{"formula": "hexagonal TaWSe4", "sg": "P-6m2", "xc": "Meep, on r2SCAN", "wire-grid extinction ratio at 365 nm [dB]": 22.0, "wire-grid transmittance at 365 nm [%]": 69}
{"formula": "pyrophanite (MnTiO3)", "sg": "R-3", "xc": "Meep, on r2SCAN+U with the gap of HSE06", "wire-grid extinction ratio at 365 nm [dB]": 1.1, "wire-grid transmittance at 365 nm [%]": 95}
{"formula": "monoclinic GdI4", "sg": "C2/m", "xc": "Meep, on r2SCAN with the gap of HSE06", "wire-grid extinction ratio at 365 nm [dB]": 0.5, "wire-grid transmittance at 365 nm [%]": 95}
{"formula": "TbFeO3", "sg": "Pnma", "case": "gap: own, wavelength: 365, period: 100, width: 30, height: 150", "xc": "Meep, on r2SCAN+U", "wire-grid extinction ratio at 365 nm [dB]": 5.9, "wire-grid transmittance at 365 nm [%]": 84}